Q: What does r²SCAN give for monoclinic CuLa2GeN (#11)?
A: The avg. Bader vol. (La) is 22.4 Å3, the avg. Bader vol. (Cu) is 16.2 Å3, the avg. Bader vol. (Ge) is 30.4 Å3 and the avg. Bader vol. (N) is 15.4 Å3.

Q: What does r²SCAN give for orthorhombic Ir5RhTi2 (#38)?
A: The avg. Bader vol. (Ti) is 8.4 Å3, the avg. Bader vol. (Rh) is 14.7 Å3 and the avg. Bader vol. (Ir) is 16.5 Å3.

Q: What does r²SCAN give for Ca2NpS4 (Pbam)?
A: The avg. Bader vol. (Ca) is 13.9 Å3, the avg. Bader vol. (Np) is 19.0 Å3 and the avg. Bader vol. (S) is 31.0 Å3.

Task: estimate the r²SCAN result for ErAgPb (P-62m).
Answer: avg. Bader vol. (Er) 18.3 Å3, avg. Bader vol. (Ag) 22.7 Å3 and avg. Bader vol. (Pb) 31.0 Å3

Q: What does r²SCAN give for orthorhombic AlGa2La6 (#71)?
A: The avg. Bader vol. (La) is 31.0 Å3, the avg. Bader vol. (Ga) is 30.3 Å3 and the avg. Bader vol. (Al) is 41.1 Å3.

Task: estimate the r²SCAN result for tetragonal AuRuLa2N (#123).
Answer: avg. Bader vol. (La) 21.3 Å3, avg. Bader vol. (Ru) 22.4 Å3, avg. Bader vol. (Au) 30.2 Å3 and avg. Bader vol. (N) 11.4 Å3

Task: estimate the r2SCAN+rVV10 result for rhombohedral La2PSe (#166).
Answer: avg. Bader vol. (La) 22.8 Å3, avg. Bader vol. (P) 32.1 Å3 and avg. Bader vol. (Se) 33.7 Å3

Task: estimate the r²SCAN result for YFe3Si2 (P6/mmm).
Answer: avg. Bader vol. (Y) 14.2 Å3, avg. Bader vol. (Fe) 13.8 Å3 and avg. Bader vol. (Si) 15.2 Å3

Task: estimate the r²SCAN result for tetragonal ZnMgGeO4 (#91).
Answer: avg. Bader vol. (Mg) 4.4 Å3, avg. Bader vol. (Zn) 8.3 Å3, avg. Bader vol. (Ge) 7.8 Å3 and avg. Bader vol. (O) 12.7 Å3

Q: What does r2SCAN+rVV10 give for triclinic C16H12O2S9 (#2)?
A: The avg. Bader vol. (C) is 9.7 Å3, the avg. Bader vol. (H) is 6.2 Å3, the avg. Bader vol. (O) is 16.4 Å3 and the avg. Bader vol. (S) is 24.4 Å3.

Task: estimate the r²SCAN result for orthorhombic PtTh3 (#63).
Answer: avg. Bader vol. (Th) 29.3 Å3 and avg. Bader vol. (Pt) 27.7 Å3

Q: What does r²SCAN give for orthorhombic In6Co5 (#71)?
A: The avg. Bader vol. (Co) is 14.3 Å3 and the avg. Bader vol. (In) is 18.2 Å3.

Task: estimate the r²SCAN result for tetragonal Zn4Ni2Sc (#139).
Answer: avg. Bader vol. (Sc) 11.2 Å3, avg. Bader vol. (Ni) 13.4 Å3 and avg. Bader vol. (Zn) 14.4 Å3

Task: estimate the r²SCAN result for tetragonal Al2AuFe (#123).
Answer: avg. Bader vol. (Fe) 16.3 Å3, avg. Bader vol. (Au) 25.4 Å3 and avg. Bader vol. (Al) 7.6 Å3

Task: estimate the r2SCAN+rVV10 result for triclinic PdSeICl (#2).
Answer: avg. Bader vol. (Pd) 18.1 Å3, avg. Bader vol. (Se) 22.7 Å3, avg. Bader vol. (I) 39.7 Å3 and avg. Bader vol. (Cl) 26.3 Å3

Q: What does r2SCAN+rVV10 give for orthorhombic C (carbon) (#71)?
A: The avg. Bader vol. (C) is 9.6 Å3.

Q: What does r²SCAN give for cubic SnPdNiY (#216)?
A: The avg. Bader vol. (Y) is 14.0 Å3, the avg. Bader vol. (Ni) is 16.6 Å3, the avg. Bader vol. (Pd) is 20.3 Å3 and the avg. Bader vol. (Sn) is 21.5 Å3.

Q: What does r²SCAN give for cubic Al2NiHf3N (#227)?
A: The avg. Bader vol. (Hf) is 14.7 Å3, the avg. Bader vol. (Ni) is 22.9 Å3, the avg. Bader vol. (Al) is 13.1 Å3 and the avg. Bader vol. (N) is 11.5 Å3.

Q: What does r²SCAN give for Y3Ir2PdSn3 (P-62m)?
A: The avg. Bader vol. (Y) is 14.8 Å3, the avg. Bader vol. (Ir) is 27.8 Å3, the avg. Bader vol. (Pd) is 21.4 Å3 and the avg. Bader vol. (Sn) is 23.1 Å3.

Q: What does r²SCAN give for Pa4PuO10 (R-3m)?
A: The avg. Bader vol. (Pa) is 16.0 Å3, the avg. Bader vol. (Pu) is 17.1 Å3 and the avg. Bader vol. (O) is 12.3 Å3.

Task: estimate the r2SCAN+rVV10 result for monoclinic Y2LaCaSb4 (#10).
Answer: avg. Bader vol. (Ca) 15.1 Å3, avg. Bader vol. (La) 23.9 Å3, avg. Bader vol. (Y) 17.1 Å3 and avg. Bader vol. (Sb) 44.8 Å3

Q: What does r2SCAN+rVV10 give for C12H17N3O3 (P-1)?
A: The avg. Bader vol. (C) is 8.8 Å3, the avg. Bader vol. (H) is 6.0 Å3, the avg. Bader vol. (O) is 16.3 Å3 and the avg. Bader vol. (N) is 11.1 Å3.

Task: estimate the r²SCAN result for tetragonal Ir2ScSi2 (#129).
Answer: avg. Bader vol. (Sc) 11.2 Å3, avg. Bader vol. (Ir) 24.4 Å3 and avg. Bader vol. (Si) 9.5 Å3

Q: What does r²SCAN give for monoclinic Rh6Ni2Mo (#12)?
A: The avg. Bader vol. (Mo) is 12.4 Å3, the avg. Bader vol. (Ni) is 10.7 Å3 and the avg. Bader vol. (Rh) is 14.2 Å3.